Simulation summary

crystal, symmetry, case, method, remark, result
F9 Hg3 Rb1, P6/mmm, -, DFT-r2SCAN, -, Im ε_inter at ħω = 3 eV 0.84; Im ε_inter at ħω = 5 eV 1.6
Fe1 Rh2 S4, I41/amd, "neutral carbon in an interstitial position, 28-atom cell", DFT (LDA), -, electronic density of states near the Fermi level (within about 0.4 eV) 0.565 states/eV per atom
MgScPtCu, F-43m, -, DFT-r2SCAN, -, min. optical phonon freq. at Γ (imag. as negative) 91.97 cm-1; λep 0.400; 300 K electron mean free path 7.186 nm
Cu1 P2 Si1, I-42d, -, PET-MAD-S 1.6 (machine-learned potential), -, C44 32.06 GPa; ν (Hill average) 0.372; vL (polycrystal) 5.951 km s⁻¹; polycrystalline shear wave velocity 2.690 km s⁻¹; θD from the mean sound velocity 346.8 K
Mg3 Se1 Te2, Cc, "hydrogen in an interstitial position, in the growth that favours it most", r2SCAN+rVV10 with HSE06 band edges, -, formation energy E_f of the defect with charge +1 for a Fermi level at the top of the valence band 0.64 eV; formation energy E_f of the defect with charge -1 for a Fermi level at the top of the valence band 3.45 eV
Cr3 O24 Ta8, Imm2, -, DFT-HSE06, -, calculated Eg (one spin channel) 4.02 eV
FePS, P21/c, P vacancy, r2SCAN with HSE06 band edges, further charges may be stable, unpaired-electron count n_unp at a net charge of 0 3; unpaired-electron count n_unp at a net charge of -1 2
Cd1 Se3 Zn2, Cc, silver substituting for zinc, "the study of a defect (r2SCAN+rVV10, along one configuration coordinate)", -, FWHM of the defect emission band at room temperature 0.23 eV; total Huang-Rhys (HR) factor of the defect centre 7.8
InSe(0001) (P-6m2) on top of tetragonal Ba2ZrS4(001), -, -, r2SCAN+rVV10, -, work of separation W_sep 0.309 J m-2; shortest interatomic distance across the interface 3.51 Å; interfacial dipole energy 0.350 eV
tetragonal Pa(110) on top of hexagonal Sm(0001), -, -, r2SCAN+rVV10, -, work of separation W_sep 2.43 J m-2; shortest interatomic distance across the interface 3.10 Å; work function difference (Pa minus Sm) 0.37 eV
Ag2 Y2 Zn15, R-3m, -, DFT-r2SCAN, -, bulk resistivity times mean free path along the axis where the product is largest 19.2 ×10⁻¹⁶ Ω m²
Bi1 Se6 Ti2, C2/m, -, r2SCAN+rVV10, -, V/N 25 Å³ per atom
PdPtIn2F12, C2/m, -, SG4, doubtful: it includes the strain energy of another functional's geometry, ΔHf -1.7 eV/atom
Sr2Ni4InSb3, P-4m2, -, DFT-r2SCAN, -, "CIELAB lightness L* 72; colour parameter a* 3; CIELAB b* (+ yellow, − blue) 18; chroma in the CIE L*a*b* colour space 18"
Ga2B2N3As, P3m1, at 6 GPa, rev-vdW-DF2, -, electronic density of states near the Fermi level (within about 0.2 eV) 0.218 states/eV per atom
I-43d Sc4C3(100) on P-1 HfZrO4(001) [baddeleyite (001)], -, -, r2SCAN+rVV10, -, shortest interatomic distance across the interface 1.99 Å